Calculated properties

optB86b-vdW run on Mn2PbAl [P4/mmm] finished: unit cell volume (4 atoms) = 67.16 Å³, volume per atom = 16.79 Å³
MACE-MPA-0 (machine-learned potential) run on Nb15Al [No. 221] finished: unit cell volume (Z = 1) = 289.3 Å³
GGA-PBEsol run on NbIr3 [Pm-3m] finished: unit cell volume = 58.48 Å³, number of formula units Z = 1
SevenNet-0 (machine-learned potential) run on MgZn3O4 [No. 8] finished: unit cell volume = 197.8 Å³, number of formula units Z = 2
GGA-PBE run on Li3U2Sb3 [No. 193] finished: unit cell volume (16 atoms) = 392.8 Å³, volume per atom = 24.55 Å³
GGA-PBE run on Y3Ni2GeSi [No. 57] finished: unit cell volume (28 atoms) = 541.5 Å³
PET-MAD-S 1.6 (machine-learned potential) run on Mg3Pt2PdGa3 [P-62m] finished: unit cell volume = 151.9 Å³, number of atoms in the cell = 9
GGA-PBE run on TlPS3 [No. 71] finished: unit cell volume (20 atoms) = 552.0 Å³
SevenNet-l3i5 (machine-learned potential) run on BaGa2In2O7 [No. 155] finished: unit cell volume (hexagonal axes, 36 atoms) = 749.8 Å³
HSE run on CuAgZnIn [No. 216] finished: unit cell volume (Z = 4) = 265.5 Å³
HISS run on Ta2Ni2Sn [No. 65] finished: unit cell volume = 152.1 Å³, number of atoms in the cell = 10, volume per atom = 15.21 Å³
r2SCAN+rVV10 run on BeAl2Te2Se2 [P1] finished: unit cell volume (Z = 1) = 177.4 Å³
r²SCAN run on CaGeS2 [Pmc21] finished: unit cell volume (Z = 2) = 169.3 Å³
MACE-MPA-0 (machine-learned potential) run on CaAgCu [P4/nmm] finished: unit cell volume = 131.1 Å³, number of atoms in the cell = 6, volume per atom = 21.84 Å³
r2SCAN0 run on Tm2ZrO5 [No. 12] finished: unit cell volume = 480.0 Å³, number of atoms in the cell = 32
r2SCAN+rVV10 run on CsSb2O3Br [No. 42] finished: unit cell volume = 721.0 Å³, number of atoms in the cell = 28